formula	space group	case	method	remark	γ_surf [J m-2]
BiOF2	P-1	(211) facet	r2SCAN+rVV10	may be polar	0.47
Ag3Cd3In	I4mm	(001) facet	r2SCAN	-	0.67
CaB2C6	Fmm2	(010) facet	r2SCAN	-	0.99
Na3NiAg2Sn3	P-62m	(20-21) facet, spin-unpolarized	r2SCAN	-	0.56
Lu2MoO6	I-42m	(101) facet, t_film = 15.4 Å	HSE06	-	0.82
Zr3WN6	Ia-3	(332) facet	r2SCAN	-	1.33
Cd2TeS	I-42d	(110) surface, ending in Cd over TeS	r2SCAN+rVV10	-	0.45
La5IrS4	I4/m	(100) surface	r2SCAN	-	0.81
MoRu3Al2	P4/mmm	(110) facet, t_film = 8.4 Å	HSE06	doubtful: it includes the strain energy of another functional's geometry	2.63
LiHgI3	Cmc21	(010) facet	r2SCAN+rVV10	-	0.10
Ag3BiTe4	C2/m	(100) surface, ending in half a plane of Ag over Te	r2SCAN+rVV10	-	0.53
Ba2NCl	R-3m	(10-14) facet, Ba termination above NCl	r2SCAN+rVV10	-	0.40